DFT results

[r²SCAN] Sc3ZnN (Pm-3m): real part of the dielectric constant at a wavelength of 633 nm = 13, dielectric loss factor ε″ at 633 nm wavelength = 20
[r²SCAN+U shifted to the HSE06 gap] KV2O4(SeO3) (Pnma): refractive index in the long-wavelength limit = 1.90, ion-clamped dielectric constant = 3.62, refractive index at a wavelength of 589 nm = 1.96, birefringence Δn at long wavelengths = 0.062, birefringence at 589 nm = 0.077, Abbe number = 20
[r²SCAN] TiNi2S4 (Imma): highest magnetic moment on any atom = 1.06 μB, magnetization = 0.00 T, Fermi-level spin polarization magnitude = 81 %
[r²SCAN] Y4BaSi5O17 (P21/m), (100) facet, top layer 2 O, then Y2O7, from the bulk band edges: surface electron affinity (EA) = 1.3 eV
[r²SCAN+DMFT at 600 K with a fixed double counting] Sr3Lu2Fe2Nb2As2N6S (I4/mmm), double counting: fixed, bands: r2scan, kelvin: 600: magnetic-ion character at the poorer band edge in DMFT, set to 0 if gapless or if a wide band determines the gap = 0.00 %
[r²SCAN+rVV10] CsCl-type ThTe(111) covered by α-Th(111): work of separation = 1.62 J m⁻², minimum atom–atom distance between film and substrate = 3.07 Å, work function difference (film minus the substrate) = 0.201 eV
[r²SCAN] zirconium nitride fluoride (P21/c), at 600 kelvin: frequency at 50% cumulative lattice thermal conductivity = 117 cm-1, frequency at 90% cumulative lattice thermal conductivity = 578 cm-1
[r²SCAN] NbNdNaKO5 (P4/nmm): α_e = 3.50, polaron binding energy for electrons = 189 meV, e⁻ polaron eff. mass = 1.9 mₑ, hole–LO-phonon Fröhlich coupling α_h = 6.11, effective longitudinal optical phonon frequency = 52 meV
[r²SCAN] PdSrBr6 (R-3): volume per atom = 31 Å^3/atom
[PBEsol] TlAg2CsSe2 (P-3m1) (remark: doubtful: the gap is so narrow that the bands may be crossed or inverted): theoretical band gap = 0.1 eV
[BLYP] B1 magnesium sulfide: formation energy from the elements = -1.5 eV per atom [experiment: formation enthalpy = -348 kJ/mol (niningerite, 298.15 K)]
[MACE-MPA-0 (machine-learned potential)] Zn4Li5 (P-3m1): formation energy from the elements = -0.2 eV per atom